formula & space group & case & theory & remark & formation energy from the elements [eV atom⁻¹] & experiment \\
\hline
AgPdCrF6 & R3 & - & r2SCAN+U+rVV10 & - & -2.04 & - \\
Cs$_{2}$Ba$_{2}$U$_{2}$O$_{9}$ & C2, #5 & treated as non-magnetic & DFT (r2SCAN) & - & -3.08 & - \\
ErGa$_{4}$ & Imma, #74 & - & DFT (r2SCAN) & - & -0.42 & - \\
BaLu$_{2}$S$_{4}$ & Pnma, #62 & - & r2SCANh & - & -2.48 & - \\
Mn$_{7}$SiO$_{12}$ & P4$_{2}$/nmc, #137 & - & hybrid DFT (HSE06) & - & -2.06 & Mn7SiO12 (braunite, I41/acd): formation enthalpy -2.2076 eV/atom (298.15 K) \\
Ca10Mn2N7 & P-3m1 & - & DFT (r2SCAN) & - & -0.86 & - \\
CuFeS$_{2}$ & P$\bar{4}$m2, #115 & - & r2SCAN+rVV10 & - & -0.53 & CuFeS2 (tetragonal, I-42d): formation enthalpy -190.4 kJ/mol (298 K) \\
PaOs$_{2}$ & I$\bar{4}$2d, #122 & - & DFT (r2SCAN) & - & -0.32 & - \\
Ca2In2O5 & Ima2 & - & DFT-PBE & doubtful: it includes the strain energy of another functional's geometry & -2.13 & - \\
Cs$_{2}$U$_{3}$Ge$_{2}$O$_{13}$ & R$\bar{3}$m, #166 & - & r2SCAN+U & - & -2.76 & - \\
CoTiO2(OH)3 & P1 & no spin & r2SCAN+rVV10 & - & -1.79 & - \\
KSrCuWO6 & F-43m & - & DFT (r2SCAN) & - & -2.09 & - \\
AgBi$_{2}$FeS$_{5}$ & P2/m, #10 & - & DFT (r2SCAN) & - & -0.38 & - \\
HfNbMo$_{4}$ & C2/m, #12 & - & DFT (r2SCAN) & - & -0.11 & - \\
Nd$_{2}$CrN$_{2}$S & Pmmn, #59 & - & DFT (r2SCAN) & - & -1.55 & - \\
Li2BeB & P21/m & - & DFT (r2SCAN) & - & -0.09 & - \\